BiF₆Mg in R-3, no. 148 was studied in r2SCAN, where its shear modulus of elasticity equals 23.6 GPa, its E equals 52.2 GPa, its negative ratio of transverse to axial strain equals 0.11, its density equals 5.06 g/cm³, its inverse volume compressibility equals 18.4 GPa and its elastic anisotropy index Aᵁ equals 3.9.
Within r2SCAN+rVV10, AgBaErSe₃ in Cmcm, no. 63 is found to have a shear modulus of elasticity of 28.1 GPa, an E of 71.5 GPa, a negative ratio of transverse to axial strain of 0.27, a density of 6.84 g/cm³, an inverse volume compressibility of 52.0 GPa and an elastic anisotropy index Aᵁ of 0.53.
Li2Ti4O9 in P-3c1 was studied in r2SCAN, where its shear modulus of elasticity equals 73 GPa and its E equals 186 GPa.
TiNbN2 in P4/mmm was studied in r2SCAN+rVV10, where its shear modulus of elasticity equals 178 GPa and its E equals 450 GPa.
Ca₇Ni₄Sn₁₃ in P4/m, no. 83 was studied in r2SCAN, where its shear modulus of elasticity equals 32.8 GPa, its E equals 83.6 GPa, its negative ratio of transverse to axial strain equals 0.27, its density equals 5.93 g/cm³, its inverse volume compressibility equals 61.3 GPa and its elastic anisotropy index Aᵁ equals 0.10.
NiTe2O5 in Pnma was studied in r2SCAN+U, where its shear modulus of elasticity equals 27 GPa and its E equals 70 GPa.
magnesium nitride chloride in R-3m, no. 166 was studied in r2SCAN, where its shear modulus of elasticity equals 55 GPa and its E equals 136 GPa.
Ir₃ScSi₇ in R-3c, no. 167 was studied in r2SCAN, where its shear modulus of elasticity equals 128 GPa, its E equals 315 GPa, its negative ratio of transverse to axial strain equals 0.23, its density equals 8.36 g/cm³, its inverse volume compressibility equals 195 GPa and its elastic anisotropy index Aᵁ equals 0.03. In experiments on it, the density is 8.403 g/cm³ (from lattice constants, X-ray diffraction).
Within r2SCAN, MoNb₄Ta₃ in P4/mmm, no. 123 is found to have a shear modulus of elasticity of 47.9 GPa, an E of 133 GPa, a negative ratio of transverse to axial strain of 0.39, a density of 11.9 g/cm³, an inverse volume compressibility of 195 GPa and an elastic anisotropy index Aᵁ of 0.37.
sodium metasilicate in Cmc2₁, no. 36 was studied in r2SCAN, where its shear modulus of elasticity equals 37.5 GPa, its E equals 95.2 GPa, its negative ratio of transverse to axial strain equals 0.27, its density equals 2.65 g/cm³, its inverse volume compressibility equals 68.7 GPa and its elastic anisotropy index Aᵁ equals 0.68. Measurements on it find a density of 2.61 g/cm³ (orthorhombic, 293 K).
ordered Mg₀.₂Hg₀.₈Te in I-4m2, no. 119 was studied in r2SCAN+rVV10, where its shear modulus of elasticity equals 13 GPa and its E equals 36 GPa.
AsNaO₅V in P2₁/c, no. 14 was studied in r2SCAN+U, where its shear modulus of elasticity equals 50 GPa and its E equals 126 GPa.